formula & symmetry & case & theory & result \\
\hline
Ra2PbO4 & I4/mmm & - & DFT (r2SCAN) & mean Bader charge on radium atoms 1.60 e; mean Bader charge on lead atoms 2.05 e; mean Bader charge on oxygen atoms -1.31 e \\
PbSnTeSe & Pm & 1 + 1 superlattice & hybrid DFT (HSE06) & calculated band gap E$_{g}$ 0.75 eV \\